DFT results

* CdSn7O8 in P4mm, Au substituting for Sn (site 1 of 7), 1 in 14: BEEF-vdW (remark: doubtful: the cells may differ in a second way, such as a distortion that only some of them made, so their differences needn't come from the stated change) density of states within about 0.4 eV of the Fermi level 0.100 states/eV per atom
* Al4AgCo2Ir in C2, no. 5: r2SCAN meta-GGA density of states within about 0.4 eV of the Fermi level 0.450 states/eV per atom
* Pb3La4GeO4 in I4mm, no. 107, lattice parameters set to La4SnPb3O4 values: HSE12s+SOC (remark: doubtful) density of states within about 0.4 eV of the Fermi level 0.231 states/eV per atom
* Ga7CuBa2 in Cmm2, no. 35: HSE12s (remark: doubtful) density of states within about 0.4 eV of the Fermi level 0.303 states/eV per atom
* anti-CdI2-type Ta2C, Ga replacing Ta, dopant: Ga, 5.56%: DFT (PBEsol) density of states within about 0.4 eV of the Fermi level 0.315 states/eV per atom
* Cu15Co in P-6m2, no. 187: HSE06 hybrid DFT density of states within about 0.4 eV of the Fermi level 0.254 states/eV per atom, spin polarisation near the Fermi level -3.85 %, largest spin moment on one atom 2.084 μB
* Al3Ti4 in Cmmm, no. 65, Si replacing Al, on 1 of 12 sublattice sites: DFT (PBEsol) density of states within about 0.4 eV of the Fermi level 0.666 states/eV per atom
* Zn4Sn4Se7Te in P3m1, no. 156: DFT-LDA density of states within about 0.4 eV of the Fermi level 0.236 states/eV per atom